DFT results

Ruddlesden-Popper strontium orthotitanate in I4/mmm by r²SCAN -> average Bader volume per Sr atom 16.4 Å3, average Bader volume per Ti atom 6.6 Å3, average Bader volume per O atom 13.9 Å3
LaScMgIn in F-43m by r²SCAN -> average Bader volume per La atom 27.0 Å3, average Bader volume per Sc atom 16.6 Å3, average Bader volume per Mg atom 21.4 Å3, average Bader volume per In atom 41.5 Å3